Computed values

Q: What does DFT-r2SCAN give for Ca2Mg3Ir2 (C2/m, No. 12)?
A: The unit-cell volume (Z = 2) is 301.6 Å³.

Q: What does DFT-HSE06 give for RbAlSe2 (C2/c, No. 15)?
A: The unit cell volume is 524.6 Å³, the number of atoms in the cell is 16 and the volume per atom is 32.79 Å³.